With DFT (r2SCAN), we obtain for iridium-193 Mössbauer spectra of IrFeMgO6 (P-31c, #163) an isomer shift against Ir metal (Ir) of 1.38 mm/s. Calculations on CsAlF4 (I4/mcm) with DFT (r2SCAN) yield an energy above hull of 8 meV/atom, a cohesive energy of 4.94 eV/atom and a density of 4.20 g/cm³. With LAK, we obtain for BaLiB9O15 (R-3c, #167) (using the r²SCAN-relaxed structure) a computed least direct gap of 5.80 eV. Calculations on Ga2In6PtO8 (Fm-3m, #225) with DFT (r2SCAN) yield an electronic permittivity by r2SCAN of 6.63. Calculations on Mg3Ru2RhSn3 (P-62m) with DFT (r2SCAN) yield a formation energy of -0.22 eV/atom. With DFT (r2SCAN), we obtain for Zn5Pr (P6/mmm, #191) a bulk modulus of 86 GPa. Calculations on AlNi3Ta2 (P6_3/mmc, #194) with DFT (r2SCAN) yield a magnetic moment of 0.39 μB/atom. With DFT (r2SCAN), we obtain for Ru5Cr (Cmmm, #65) an elastic Debye temperature of 530.8 K.